1. LaAg3S3 (R-3), holes: r2SCAN with spin–orbit coupling thermopower at 300 K for a doping level of 1e+18 cm⁻³ 660 μV K⁻¹, thermopower at 300 K for a doping level of 1e+19 cm⁻³ 463 μV K⁻¹, thermopower at 300 K for a doping level of 1e+20 cm⁻³ 274 μV K⁻¹, thermopower at 300 K for a doping level of 1e+21 cm⁻³ 115 μV K⁻¹
2. orthorhombic Ga$_{2}$AgBaSi (Imm2): DFT-r2SCAN unscreened intraband plasma energy 4.09 eV, minimum unscreened plasma energy over polarizations 3.34 eV, lowest plasmon energy 12.19 eV, total solar absorptance of an opaque surface 44 %, luminous transmittance of a 10 nm thick film 19 %, hyperbolic bandwidth 0.00 eV
3. monoclinic Mg$_{2}$Ge$_{2}$AsP$_{3}$ (C2): G0W0 with spin-orbit coupling calculated bandgap energy 2.2 eV
4. hexagonal GaZnAg$_{6}$ (P$\bar{6}$m2): DFT-r2SCAN volumetric mass density 9.731 g/cm^3, nearest-neighbor distance averaged over all atoms 2.845 Å, unit-cell edge length a 5.743 Å, c-axis lattice parameter 4.674 Å, average of the 12 shortest interatomic distances from the Ag site 2.870 Å
5. Y3Au2Si4 (C2/m): DFT-r2SCAN interband ε$_{2}$ at 0.5 eV 46, interband ε$_{2}$ at 0.75 eV 26, interband ε$_{2}$ at 1 eV 21, interband ε$_{2}$ at 1.25 eV 19, interband ε$_{2}$ at 1.5 eV 17, interband ε$_{2}$ at 2 eV 17
6. tetragonal Ga$_{2}$Au$_{2}$Sr (P4/nmm): DFT-r2SCAN L* value 87, CIELAB a* -1, b* coordinate in CIELAB colour space 2, chroma (C*$_{ab}$) 2
7. NiAl on In$_{2}$AsP(110): DFT-r2SCAN γ$_{int}$ 1.31 J m-2
8. tetragonal ZrHf$_{7}$O$_{16}$ (I$\bar{4}$m2), (001) face, terminated by 4 O over 4 Hf, from the bulk band edges: DFT-r2SCAN surface ionization potential 8.3 eV
9. Ba2DyAg5S6 (C2/m): r2SCAN shifted to the HSE06 gap (remark: 4f levels left out) calculated absorption threshold measured from the band-gap energy 0.26 eV, direct optical absorption onset E$_{onset}$ at 10 μm⁻¹ 3.25 eV, α at 589 nm (direct transitions only) 0.00 per μm, ideal PCE at 0.5 μm absorber thickness (direct transitions only) 10.3 %
10. cubic double perovskite OsHoBa$_{2}$O$_{6}$: DFT-r2SCAN Os spin moment magnitude (with SOC, without 4f moments) 1.30 μB
11. monoclinic CdTaI$_{4}$ (C2/m): r2SCAN+D3(BJ) (remark: doubtful: two programs disagree under rVV10) average volume per atom 34 A^3/atom
12. NZP-type RbZr$_{2}$P$_{3}$O$_{12}$: r2SCAN shifted to the HSE06 gap long-wavelength refractive index 1.66, high-frequency dielectric constant 2.76, optical constant n at 589 nm 1.68, double refraction at long wavelengths 0.023, refractive-index anisotropy at 589 nm 0.024, reciprocal dispersive power 49